DFT results

Q: What does HSE06 give for Pb4SSe2Te in C2/m, no. 12?
A: The energy of formation is -0.54 eV per atom.

Q: What does r²SCAN give for Co2PdZr2 in P4/mbm, no. 127?
A: The energy of formation is -0.36 eV per atom.

Task: estimate the r2SCAN+U result for Mg4Mn6O15Tl in R32, no. 155.
Answer: energy of formation -2.27 eV per atom

Task: estimate the r²SCAN result for La3Ni2O7 in Cmcm.
Answer: energy of formation -2.78 eV per atom

Task: estimate the r2SCAN+rVV10 result for Mo2P7Sr5 in P-1, no. 2.
Answer: energy of formation -1.01 eV per atom

Q: What does r²SCAN give for skutterudite CeGe12Pt4?
A: The energy of formation is -0.40 eV per atom.

Task: estimate the r²SCAN result for FeNb2Pt in P4/mmm, no. 123.
Answer: energy of formation -0.26 eV per atom

Task: estimate the r2SCAN+rVV10 result for Br3GaK in P21/m, no. 11.
Answer: energy of formation -1.33 eV per atom